First-principles data

tetragonal Al2AsSb (P-4m2) by PBE => conventional cell volume 107.5 Å³, number of atoms in the cell 4, volume per atom 26.88 Å³
trigonal GaAl2As3 (P3m1) by PET-MAD-S 1.6 (machine-learned potential) => conventional cell volume 137.3 Å³, number of formula units Z 1
tetragonal KLi3H8N4 (I-4) by PBEsol => conventional cell volume 331.2 Å³, number of atoms in the cell 32
tetragonal PrPO4 (I41/amd) by r²SCAN => conventional cell volume 321.6 Å³, number of formula units Z 4, volume per atom 13.40 Å³
tetragonal LaRhPtSn2 (P4/nmm) by r²SCAN => conventional cell volume (10 atoms) 222.2 Å³
Al3As2Bi (P3m1) by PET-MAD-S 1.6 (machine-learned potential) => conventional cell volume 154.7 Å³, number of atoms in the cell 6, volume per atom 25.79 Å³
hexagonal Mo2Ga (P63/mmc) by revPBE => conventional cell volume 93.52 Å³, number of formula units Z 2
rhombohedral Y4TeS2 (R-3m) by r²SCAN => conventional cell volume (hexagonal axes, 21 atoms) 539.5 Å³
tetragonal CsMn2AsS (I4mm) by r²SCAN => conventional cell volume 255.8 Å³, number of formula units Z 2, volume per atom 25.58 Å³
AgSbO2 (P21/m) by PBEsol => conventional cell volume (8 atoms) 135.7 Å³, volume per atom 16.97 Å³
TaWTe (P4/nmm) by r2SCAN+rVV10 => conventional cell volume 123.8 Å³, number of atoms in the cell 6, volume per atom 20.64 Å³
orthorhombic CoRu3Ni3 (Imm2) by PET-OMat-S (machine-learned potential) => conventional cell volume 170.8 Å³, number of formula units Z 2
tetragonal Cu3In (I4/mmm) by r²SCAN => conventional cell volume (8 atoms) 110.5 Å³
hexagonal BaFe3Si3 (P63/m) by r²SCAN => conventional cell volume 286.7 Å³, number of formula units Z 2
ScInN2 (Pmmn) by PET-MAD-S 1.6 (machine-learned potential) => conventional cell volume 95.43 Å³, number of formula units Z 2, volume per atom 11.93 Å³
tetragonal ScZrTi2P2 (I4mm) by HSE12s => conventional cell volume 196.1 Å³, number of atoms in the cell 12
Sn2ZrTiO6 (P4mm) by LAK => conventional cell volume (10 atoms) 143.1 Å³
triclinic KBP2O7 (P-1) by r2SCAN+rVV10 => conventional cell volume 306.0 Å³, number of formula units Z 2
triclinic MgMnF5 (P-1) by r2SCAN+rVV10 => conventional cell volume 170.2 Å³, number of atoms in the cell 14
LiNbFeSn (F-43m) by mBEEF => conventional cell volume (16 atoms) 223.5 Å³, volume per atom 13.97 Å³
triclinic Ba2(C3O3N3)(OCN) (P-1) by HSE06 => conventional cell volume (Z = 2) 416.6 Å³
cubic Nb3Sn by r2SCAN+rVV10 => conventional cell volume (Z = 2) 148.0 Å³
orthorhombic Sn2HfTiO6 (Amm2) by MACE-MPA-0 (machine-learned potential) => conventional cell volume 283.6 Å³, number of atoms in the cell 20, volume per atom 14.18 Å³
rhombohedral WSSe (R3m) by PET-OMAD-S+D3(BJ) (machine-learned potential) => conventional cell volume (hexagonal axes, 9 atoms) 158.0 Å³